Crystal, Space group, Theory, Volume of the unit cell (Z = 2) [Å³]
intermetallic Ta8Cu, "I4/mmm, no. 139", HSE03, 315.5